First-principles data

We ran DFT-HSE06 on gadolinium fluoride (GdF$_3$) (space group P6$_3$/m, No. 176) and found that its net moment is 7.0 μB/formula unit. We ran DFT-r2SCAN on francium yttrium actinium sulfide (Fr$_2$YAcS$_4$) (space group R$\bar{3}$m, No. 166) and found that its net moment is 0.00 μB/formula unit. When BiSbTeS$_2$ (space group Pnma, No. 62) is calculated with r2SCAN+rVV10, the net moment is 0.00 μB/formula unit. We ran r2SCAN+U on Li3MnF7 (space group R3m) (remark: the magnetic order is undecided) and found that its net moment is 0.00 μB/formula unit. We ran r2SCAN+U on pyrochlore Y$_2$V$_2$O$_7$ and found that its net moment is 2.00 μB/formula unit. When Ca6NiCu5As6 (space group Amm2) is calculated with DFT-HSE06, the net moment is 0.00 μB/formula unit. We ran DFT-HSE06 on MnPSe$_4$ (space group C2/m, No. 12) and found that its net moment is 2.40 μB/formula unit. When gadolinium copper germanide (GdCu$_2$Ge$_2$) (space group I4/mmm, No. 139) is calculated with DFT-r2SCAN, the net moment is 0.00 μB/formula unit. We ran DFT-r2SCAN on Zr$_2$NH$_3$ (space group P$\bar{3}$m1, No. 164) and found that its net moment is 0.00 μB/formula unit. We ran DFT-PBE on Mn$_4$BAs$_2$ (space group P$\bar{6}$2m, No. 189) (remark: another spin order may be lower) and found that its net moment is 8.65 μB/formula unit. We ran DFT-r2SCAN on cerium tantalum niobium carbide (CeTaNb$_2$C$_4$) (space group R$\bar{3}$m, No. 166) and found that its net moment is 0.00 μB/formula unit. When vanadium telluride (VTe$_3$) (space group Cmcm, No. 63) is calculated with r2SCAN+rVV10, the net moment is 0.00 μB/formula unit. When samarium manganese oxide (SmMnO$_3$) (space group Pnma, No. 62) is calculated with r2SCAN+U (remark: 4f moments left out), the net moment is 4.0 μB/formula unit. When Y$_2$O$_2$Te (space group I4/mmm, No. 139) is calculated with DFT-r2SCAN, the net moment is 0.00 μB/formula unit. We ran LDA+U on manganese titanium tin oxide (Mn$_2$TiSnO$_6$) (space group R3, No. 146) and found that its net moment is 0.00 μB/formula unit. We ran HSEsol on lead bromide (PbBr$_2$) (space group Pbcn, No. 60) and found that its net moment is 0.00 μB/formula unit.